## V5Te8 (P-3m1)
r2SCAN+rVV10 results
atomic volume: 25 A^3/atom

## Fe3CoNi6 (No. 11)
r²SCAN results
atomic volume: 11 A^3/atom

## Hf2ZrGe2 (Cmmm)
r²SCAN results
atomic volume: 19 A^3/atom

## Mn6C (No. 162)
MACE-MPA-0 (machine-learned potential) results
atomic volume: 10 A^3/atom

## CaIrCoSi2 (No. 119)
GGA-PBEsol results
atomic volume: 16 A^3/atom

## VSb4O12 (P1)
r2SCAN+U results
atomic volume: 12 A^3/atom

## SrCuAgSi2 (No. 119)
r²SCAN results
atomic volume: 19 A^3/atom

## Ag6TeSe6 (No. 166)
HSE06 results
atomic volume: 24 A^3/atom